Calculations on Sr2PdPt3Al4 (P-4m2) with PBEsol + spin-orbit coupling yield an electron-phonon resistivity at 300 K of 28.0 μΩ·cm.
Calculations on KZnUTe3 (P21/m) with r2SCAN+rVV10 yield an E_F-referenced center of mass of the occupied U 5f partial DOS of -0.71 eV, a n(Te 5s) per atom summed over filled states of 1.8, an E_F-referenced center of mass of the occupied Te 5s partial DOS of -11.82 eV, a n(Te 5p) per atom summed over filled states of 4.7 and an E_F-referenced center of mass of the occupied Te 5p partial DOS of -3.25 eV.
With HSE06, we obtain for Sr2H2S (P-3m1) a theoretical E_gap of 2.85 eV.
Calculations on AuInSn (F-43m) with r2SCAN yield a compression modulus of 73 GPa.
With PET-OMat-S+D3(BJ) (machine-learned potential), we obtain for CSe2 (carbon diselenide) (Pa-3) an energy relative to the P42/mnm phase of -6.05 meV atom⁻¹.
With r2SCAN, we obtain for Ba2Ca3Zn2 (Cmmm) a bare intraband plasma frequency ħω_p of 3.05 eV, a minimum unscreened plasma energy over polarizations of 2.65 eV, a first (lowest) plasmon energy of 8.52 eV, a quasi-static Q_LSPR (−ε_1/ε_2) at 633 nm of 1.0, a solar absorptivity of the opaque material of 36 % and a visible light transmittance of a 10 nm film of 52 %.
With r2SCAN+rVV10, we obtain for rhombohedral SrCN2(01-12)/cubic BaSe(100) a W_sep of 0.470 J/m2, a minimum interfacial distance of 2.83 angstrom and an interface dipole potential of -0.292 eV.
With EAM (force field), we obtain for TiAu4 (I4/m) (+1.6% biaxial strain parallel to (110)) a lowest Γ-point phonon frequency excluding acoustic modes (imaginary reported as negative) of 69.54 1/cm.
Calculations on K2Cr2TiS6 (C2/m) with r2SCAN yield an energy separation to the next valence band of the same spin of 0.01 eV.
With r2SCAN, we obtain for BaNiAgP (P4/nmm) a bare intraband plasma frequency ħω_p of 4.20 eV, a minimum unscreened plasma energy over polarizations of 1.69 eV, a first (lowest) plasmon energy of 10.60 eV, a quasi-static Q_LSPR (−ε_1/ε_2) at 633 nm of 0.14, a solar absorptivity of the opaque material of 45 % and a visible light transmittance of a 10 nm film of 43 %.
With r2SCAN, we obtain for SrMgZn2 (Pnma) a reflection dip wavelength λ_dip of 420 nm and a dip reflectivity R_dip of 56 %.
Calculations on triclinic La2W2O9 with r2SCAN yield a mass-specific isochoric heat capacity at 298 K of 0.313 kJ/(kg K).
Calculations on Hf3ZrS7Se (P3m1) with LDA yield a m_e* of 0.63 m₀.
Calculations on Ba2LaF7 (P21/c) with r2SCAN yield a n(Ba 5p) per atom summed over filled states of 5.9, a normalized first moment of the occupied Ba 5p projected density of states about the VBM of -8.27 eV, a n(La 5d) per atom summed over filled states of 0.9, a normalized first moment of the occupied La 5d projected density of states about the VBM of -1.79 eV, a n(La 4f) per atom summed over filled states of 0.2 and a normalized first moment of the occupied La 4f projected density of states about the VBM of -1.10 eV.
Calculations on Ca2MgAsP (Cmc21) (temp. 300 K) with r2SCAN yield a median phonon MFP for thermal transport of 28 nm, a median heat-carrier speed of 2.8 km s⁻¹ and a thermal-conductivity-weighted median phonon lifetime of 9.2 ps.
Calculations on NaBaB9O15 (R3c) with r2SCAN yield an effective hole mass parallel to the ab plane of 29 m₀ and a hole eff. mass (c direction) of 16 m₀.